{"formula": "GaGe2", "sg": "I41/amd", "xc": "r²SCAN", "Ge-p PDOS at EF [per eV per atom of any kind]": 0.203}